NdCuO₃ (space group R3̄c) by r²SCAN+U → volume of the unit cell (hexagonal axes) 336.3 Å³, number of formula units Z 6, volume per atom 11.21 Å³
CoPtGeSi (space group P2₁) by PBE → volume of the conventional unit cell (8 atoms) 113.8 Å³
ordered AlAs₀.₂₅Sb₀.₇₅ (space group P3m1) by r2SCAN → cell volume V (8 atoms) 222.2 Å³, volume per atom 27.77 Å³
FeNi₆Zn (space group P4/mmm) by r2SCAN → cell volume (Z = 1) 87.47 Å³, volume per atom 10.93 Å³
InGa2N3 (space group C2221) by MACE-MPA-0 (machine-learned potential) → unit cell volume (Z = 4) 311.3 Å³
SnGeSeS (space group Pmc21) by optB86b-vdW → unit cell volume (8 atoms) 190.3 Å³
ScZr₄N (space group C2/c) by r2SCAN → unit cell volume 488.6 Å³, number of atoms in the cell 24
Tl₂SnTe₅ (space group I4/mcm) by r²SCAN+rVV10 → conventional cell volume (32 atoms) 1068 Å³, volume per atom 33.39 Å³
LaYCu4 (space group P6/mmm) by r2SCAN → cell volume (6 atoms) 116.3 Å³, volume per atom 19.38 Å³
SrCrF₆ (space group R3̄m) by MACE-MPA-0 (machine-learned potential) → volume of the unit cell (hexagonal axes) 327.7 Å³, number of atoms in the cell 24
NaMgScBr₆ (space group P3̄1c) by r²SCAN+rVV10 → conventional cell volume 507.4 Å³, number of formula units Z 2, volume per atom 28.19 Å³
CsCl-type CsAu (space group Pm3̄m) by vdW-DF2 → unit cell volume 88.22 Å³, number of formula units Z 1